Simulation summary

formula  symmetry  method  net spin moment [μB per atom]
KTlIn₂TeSe₃  P2₁, monoclinic  r2SCAN+rVV10  0.00
sodium strontium iridium oxide (Na₂SrIrO₄)  I-4m2, tetragonal  r2SCAN  0.00